| Crystal | Space group | Functional | Result |
|---|---|---|---|
| Cu3Mg | Pm-3m | SevenNet-0 (machine-learned potential) | unit cell volume 53.16 Å³; number of formula units Z 1; volume per atom 13.29 Å³ |
| Bi4As2S3 | Pnma | HSE06+D3 | unit cell volume 946.1 Å³; number of atoms in the cell 36; volume per atom 26.28 Å³ |
| B2 RbBr | - | r2SCAN | unit cell volume 70.43 Å³; number of atoms in the cell 2 |
| Sc2Si3Ge3 | C2/m | PET-OMat-S (machine-learned potential) | unit cell volume 569.6 Å³; number of formula units Z 4; volume per atom 17.80 Å³ |
| CrVO3F | P21 | r2SCAN+U | unit cell volume (Z = 2) 121.3 Å³ |
| corundum-type Mg4Ta2O9 | P-3c1 | PBEsol | unit cell volume 324.0 Å³; number of formula units Z 2 |
| ordered Sr0.5Ca0.5NbB4 | Immm | HSEsol | unit cell volume 253.7 Å³; number of atoms in the cell 24; volume per atom 10.57 Å³ |
| NbMoSe2Te2 | P-6m2 | PBE+rVV10L | unit cell volume (Z = 1) 142.2 Å³ |